At the r²SCAN with HSE06 band edges level, F_O in rhombohedral AuOF [R-3, No. 148] shows a zero phonon line (hole capture at charge 0) of 1.87 eV, a relaxation energy (hole capture at charge 0) of 0.22 eV, a mean phonon energy (hole capture at charge 0) of 56 meV, a classical barrier to nonradiative capture (hole capture at charge 0) of 3.15 eV, an emission peak if radiative (hole capture at charge 0) of 1.65 eV and an emission width at 300 K (hole capture at charge 0) of 0.29 eV.

At the r²SCAN with HSE06 band edges level, F_As in tetragonal ZnSrAsF [P4/nmm, No. 129] (remark: further charges may be stable) shows a zero phonon line (electron capture at charge +2) of 1.05 eV, a relaxation energy (electron capture at charge +2) of 0.61 eV, a mean phonon energy (electron capture at charge +2) of 16 meV, a lower bound on the Huang Rhys factor (electron capture at charge +2) of 39.3, a classical barrier to nonradiative capture (electron capture at charge +2) of 0.08 eV and an emission peak if radiative (electron capture at charge +2) of 0.44 eV.

At the r²SCAN+rVV10 with HSE06 band edges level, Se_B in monoclinic Tl3BSe3 [P2_1/m, No. 11] shows a zero phonon line (electron capture at charge +1) of 0.65 eV, a relaxation energy (electron capture at charge +1) of 0.38 eV, a mean phonon energy (electron capture at charge +1) of 16 meV, a lower bound on the Huang Rhys factor (electron capture at charge +1) of 24.4 and a classical barrier to nonradiative capture (electron capture at charge +1) of 0.05 eV.

According to r²SCAN with HSE06 band edges, Mn on Te's site in TeO2 [Fdd2] has a zero phonon line (hole capture at charge -2) of 2.46 eV, a relaxation energy (hole capture at charge -2) of 1.13 eV, a mean phonon energy (hole capture at charge -2) of 57 meV, a lower bound on the Huang Rhys factor (hole capture at charge -2) of 19.8, a classical barrier to nonradiative capture (hole capture at charge -2) of 0.39 eV and an emission peak if radiative (hole capture at charge -2) of 1.33 eV.

According to r²SCAN+rVV10 with HSE06 band edges, In_W in 2H-WSe2 (remark: further charges may be stable) has a zero phonon line (electron capture at charge 0) of 0.88 eV, a relaxation energy (electron capture at charge 0) of 0.08 eV, an emission peak if radiative (electron capture at charge 0) of 0.81 eV and an emission width at 300 K (electron capture at charge 0) of 0.15 eV.

At the r²SCAN with HSE06 band edges level, C on O's site in CaTe2O5 [P21/c] (site 4e at 0.48 0.61 0.09) (remark: further charges may be stable) shows a zero phonon line (electron capture at charge +2) of 2.48 eV, a relaxation energy (electron capture at charge +2) of 1.46 eV, a mean phonon energy (electron capture at charge +2) of 60 meV, an emission peak if radiative (electron capture at charge +2) of 1.02 eV and an emission width at 300 K (electron capture at charge +2) of 0.77 eV.

According to r²SCAN with HSE06 band edges, Si_V in cubic V2HfO7 [Pa-3, No. 205] (remark: further charges may be stable) has a zero phonon line (electron capture at charge 0) of 2.75 eV, a relaxation energy (electron capture at charge 0) of 1.17 eV, a mean phonon energy (electron capture at charge 0) of 65 meV, a lower bound on the Huang Rhys factor (electron capture at charge 0) of 18.1, a classical barrier to nonradiative capture (electron capture at charge 0) of 0.53 eV and an emission peak if radiative (electron capture at charge 0) of 1.58 eV.

According to r²SCAN with HSE06 band edges, O_i in Ruddlesden-Popper ZrBa2O4 [I4/mmm, No. 139] (remark: further charges may be stable) has a zero phonon line (electron capture at charge -1) of 2.43 eV and a relaxation energy (electron capture at charge -1) of 2.01 eV.

According to r²SCAN with HSE06 band edges, La_Sr in monoclinic MoSrO4 [P2_1/c, No. 14] (remark: further charges may be stable) has a zero phonon line (hole capture at charge 0) of 4.81 eV, a relaxation energy (hole capture at charge 0) of 1.23 eV, a mean phonon energy (hole capture at charge 0) of 67 meV, a lower bound on the Huang Rhys factor (hole capture at charge 0) of 18.4, a classical barrier to nonradiative capture (hole capture at charge 0) of 2.62 eV and an emission peak if radiative (hole capture at charge 0) of 3.58 eV.

According to r²SCAN+rVV10 with HSE06 band edges, Se_i in orthorhombic SnSe [Pnma, No. 62] (remark: further charges may be stable) has a zero phonon line (hole capture at charge -2) of 0.74 eV, a relaxation energy (hole capture at charge -2) of 0.28 eV, a mean phonon energy (hole capture at charge -2) of 14 meV, a lower bound on the Huang Rhys factor (hole capture at charge -2) of 20.2, a classical barrier to nonradiative capture (hole capture at charge -2) of 0.19 eV and an emission peak if radiative (hole capture at charge -2) of 0.46 eV.

At the r²SCAN with HSE06 band edges level, Ge_Mg in post-perovskite MgGeO3 (remark: further charges may be stable) shows a zero phonon line (hole capture at charge 0) of 2.89 eV, a relaxation energy (hole capture at charge 0) of 1.12 eV, a mean phonon energy (hole capture at charge 0) of 70 meV, a lower bound on the Huang Rhys factor (hole capture at charge 0) of 16.0, a classical barrier to nonradiative capture (hole capture at charge 0) of 0.70 eV and an emission peak if radiative (hole capture at charge 0) of 1.77 eV.

At the r²SCAN with HSE06 band edges level, Ni_Pb in triclinic Pb2B2O5 [P1, No. 1] (Wyckoff site 1a, x = 0.75, y = 0.49, z = 0.17) shows a zero phonon line (hole capture at charge -1) of 3.01 eV, a relaxation energy (hole capture at charge -1) of 1.25 eV, a mean phonon energy (hole capture at charge -1) of 39 meV, a lower bound on the Huang Rhys factor (hole capture at charge -1) of 32.3, a classical barrier to nonradiative capture (hole capture at charge -1) of 0.62 eV and an emission peak if radiative (hole capture at charge -1) of 1.76 eV.

According to r²SCAN with HSE06 band edges, O on P's site in CuAu-ordered InGaP2 [P-4m2] (remark: further charges may be stable) has a zero phonon line (hole capture at charge -1) of 0.99 eV, a relaxation energy (hole capture at charge -1) of 0.38 eV, a mean phonon energy (hole capture at charge -1) of 23 meV, a lower bound on the Huang Rhys factor (hole capture at charge -1) of 16.9, a classical barrier to nonradiative capture (hole capture at charge -1) of 0.24 eV and an emission peak if radiative (hole capture at charge -1) of 0.60 eV.

According to HSE06, V on Ta's site in wolframite-type GaTaO4 [P2/c] (remark: further charges may be stable) has a zero phonon line (hole capture at charge -1) of 2.65 eV, a relaxation energy (hole capture at charge -1) of 1.11 eV, a mean phonon energy (hole capture at charge -1) of 74 meV, a lower bound on the Huang Rhys factor (hole capture at charge -1) of 15.0, a classical barrier to nonradiative capture (hole capture at charge -1) of 0.53 eV and an emission peak if radiative (hole capture at charge -1) of 1.54 eV.

At the r²SCAN with HSE06 band edges level, Be on Al's site in MgAl2O4 spinel [Fd-3m] shows a zero phonon line (electron capture at charge 0) of 4.84 eV, a relaxation energy (electron capture at charge 0) of 1.35 eV, a mean phonon energy (electron capture at charge 0) of 77 meV, a lower bound on the Huang Rhys factor (electron capture at charge 0) of 17.5, a classical barrier to nonradiative capture (electron capture at charge 0) of 2.26 eV and an emission peak if radiative (electron capture at charge 0) of 3.49 eV.

According to r²SCAN+rVV10 with HSE06 band edges, Te_Al in chalcopyrite AlCuTe2 has a zero phonon line (electron capture at charge 0) of 1.26 eV, a relaxation energy (electron capture at charge 0) of 0.19 eV, a mean phonon energy (electron capture at charge 0) of 21 meV, a classical barrier to nonradiative capture (electron capture at charge 0) of 1.46 eV, an emission peak if radiative (electron capture at charge 0) of 1.06 eV and an emission width at 300 K (electron capture at charge 0) of 0.24 eV.